formula, symmetry, method, result
BrPuTe, "Cmcm, no. 63", r2SCAN+rVV10, CB effective mass mn* within the layers 4.0 m0; electron density-of-states effective mass 9.6 m0; Nc at room temperature 7.5e+20 per cm³; energy separation to the next conduction band of the same spin 0.00 eV; effective mass of holes 0.74 m0; intralayer hole effective mass 0.49 m0
Br2ErSe2Tb, "Pmm2, no. 25", r2SCAN+rVV10, CB effective mass mn* within the layers 0.99 m0; electron density-of-states effective mass 1.6 m0; Nc at room temperature 4.9e+19 per cm³; gap to the next-higher conduction band 0.10 eV; effective mass of holes 0.77 m0; intralayer hole effective mass 0.52 m0
Bi14O34S5, "C2, no. 5", DFT-r2SCAN, CB effective mass mn* within the layers 0.88 m0; electron density-of-states effective mass 1.4 m0; Nc at room temperature 3.9e+19 per cm³; gap to the next-higher conduction band 0.11 eV; effective mass of holes 21 m0; intralayer hole effective mass 15 m0
H2SSeSi, "P1, no. 1", r2SCAN+rVV10, CB effective mass mn* within the layers 0.28 m0; electron density-of-states effective mass 1.0 m0; Nc at room temperature 2.7e+19 per cm³; gap to the next-higher conduction band 0.54 eV; effective mass of holes 0.66 m0; intralayer hole effective mass 0.44 m0
Mg(ClO3)2·2H2O, "P21/c, no. 14", r2SCAN+rVV10, CB effective mass mn* within the layers 2.8 m0; electron density-of-states effective mass 4.1 m0; Nc at room temperature 2.1e+20 per cm³; gap to the next-higher conduction band 0.00 eV; effective mass of holes 3.8 m0; intralayer hole effective mass 4.2 m0
BrISc, "P21/m, no. 11", r2SCAN+rVV10, CB effective mass mn* within the layers 1.6 m0; electron density-of-states effective mass 6.9 m0; Nc at room temperature 4.5e+20 per cm³; energy separation to the next conduction band of the same spin 0.06 eV; effective mass of holes 1.7 m0; intralayer hole effective mass 1.1 m0